First-principles data

Compound	Space group	Method	Remark	Result
NiSnO₃	#161	r2SCAN meta-GGA	-	conventional cell volume (hexagonal axes) 329.9 Å³; number of formula units Z 6
TaMoW₄	#12	r2SCAN meta-GGA	-	conventional cell volume (12 atoms) 194.6 Å³
NbCoGa	#189	SevenNet-0 (machine-learned potential)	doubtful: it relaxed to a cell whose proportions differ from the given one's by over 8%	conventional cell volume 127.8 Å³; number of atoms in the cell 9
Sn₂PbGeSi₄O₁₆	#8	GGA-PBEsol	-	conventional cell volume (48 atoms) 471.1 Å³
LaCu₂InO₄	#164	GGA-PBEsol	-	conventional cell volume 126.9 Å³; number of atoms in the cell 8; volume per atom 15.86 Å³
In₂Ga₂SeTe₃	#42	LAK	-	conventional cell volume 1063 Å³; number of formula units Z 4; volume per atom 33.23 Å³
Sc₆Sn₂O	#225	HSE06 hybrid DFT	-	conventional cell volume (Z = 4) 716.4 Å³
TiCuAu	#107	r2SCAN meta-GGA	-	conventional cell volume (6 atoms) 90.99 Å³
Y₅Pt₂Bi	#38	r2SCAN meta-GGA	-	conventional cell volume (16 atoms) 448.6 Å³
KNaMgSnSe₄	#82	r2SCAN+rVV10	-	conventional cell volume 461.8 Å³; number of formula units Z 2; volume per atom 28.86 Å³
HoPd₂Ge	#62	GGA-PBE	-	conventional cell volume (Z = 4) 294.2 Å³; volume per atom 18.39 Å³
WTiO₄	#31	GGA-PBEsol	-	conventional cell volume (Z = 2) 129.1 Å³